DFT results

A neutral Si vacancy (V_Si) (site 3 of 5) in Sn₃Si₅CGe₇ [Cm] (calculated in a cell of 48 atoms) was studied in r2SCAN meta-GGA, where its average displacement of first-nearest-neighbor atoms away from the defect site equals -0.243 angstrom and its maximum atomic displacement in the host lattice equals 0.435 angstrom.
the Cu₂In₂SeS₃ (201̄) surface [C2] (top layer Cu, then Se, from the bulk band edges) was studied in r2SCAN meta-GGA, where its valence band maximum below the vacuum level equals 5.1 eV.
VMo4 [R-3m] was studied in r2SCAN meta-GGA, where its density of states at the Fermi energy equals 0.49 per eV per atom.
Within HSE06 hybrid DFT, NiMn2Fe3(PO4)6 [P1] is found to have a magnitude of the largest Fe magnetic moment within atomic spheres of 4.00 μB, a magnitude of the largest Mn magnetic moment within atomic spheres of 3.49 μB and a magnitude of the largest Ni magnetic moment within atomic spheres of 1.08 μB.
Within DSH, lead cadmium selenide (PbCd₄Se₅) [Imm2] is found to have a calculated direct band gap of 2.510 eV.
thallium cerium uranium oxide (Tl₂CeUO₆) [Fm3̄m] was studied in r2SCAN meta-GGA, where its position of the highest-frequency peak in the oxygen NQR spectrum equals 0.244 MHz.
Within r2SCAN meta-GGA, the (201) facet of scandium zirconium nitride (Sc₂Zr₃N₄) [C2/m] is found to have an E_vac − EF of 3.1 eV.
intermetallic Ba₂Pd₃Ga [Pmm2] was studied in r²SCAN+SOC, where its calculated band gap equals 0.0 eV.
Sc₅SeS₄ [R3̄m] was studied in r2SCAN meta-GGA, where its vibrational free energy at 50 K equals 39 meV/atom, its vibrational free energy at 100 K equals 37 meV/atom, its vibrational free energy at 200 K equals 22 meV/atom, its vibrational free energy at 298 K equals -2 meV/atom, its vibrational free energy at 600 K equals -119 meV/atom and its vibrational free energy at 1000 K equals -332 meV/atom.
magnesium zirconium antimonide (MgZr₆Sb₂) [P6̄2m] was studied in r2SCAN meta-GGA, where its Zr 4d partial density of states at the Fermi level per eV per Zr atom equals 0.85, its Sb 5s partial density of states at the Fermi level per eV per Sb atom equals 0.003 and its Sb 5p partial density of states at the Fermi level per eV per Sb atom equals 0.059.
C12H10CoN2O6 [C2/c] was studied in r²SCAN+rVV10, where its shortest H–O bond length equals 0.98 angstrom, its shortest H–C bond length equals 1.08 angstrom, its shortest C–O bond length equals 1.26 angstrom, its shortest N–C bond length equals 1.33 angstrom, its shortest C–C bond length equals 1.38 angstrom and its shortest N–Co bond length equals 2.06 angstrom.
Within HSE06 hybrid DFT, Sr6Te2O13 [P1] is found to have a calculated band gap of 4.3 eV.
InVTe2O8 [P21/c] was studied in r²SCAN+rVV10 shifted to the HSE06 gap, where its refractive index along the b axis at 589 nm equals 2.12, its n(589 nm) at 43° from c equals 2.15 and its n (λ = 589 nm, E at 21° to a) equals 2.26.
Within HSE06 hybrid DFT, HgMgSeTe [P4̄m2] is found to have a calculated band gap of 1.3 eV.
Within r2SCAN meta-GGA, barium platinum vanadium oxide (BaPtV₂O₈) [C2/m] is found to have a r2SCAN Eg w/o SOC of 2.06 eV.
Within r2SCAN meta-GGA, Pd8InSi2 [C2/m] is found to have a Pd 4d partial density of states at the Fermi level per eV per Pd atom of 0.23, an In 5s partial density of states at the Fermi level per eV per In atom of 0.089, an In 5p partial density of states at the Fermi level per eV per In atom of 0.40 and a Si 3p partial density of states at the Fermi level per eV per Si atom of 0.43.